Computed values

* Ag4CuIn (P4/mmm, No. 123), (110) surface plane, film 6.3 angstroms in thickness: HISS theoretical band-gap energy 0.00 eV
* RbLi2InBr4Cl2 (P-1, No. 2): DD-r2SCANH theoretical band-gap energy 6.26 eV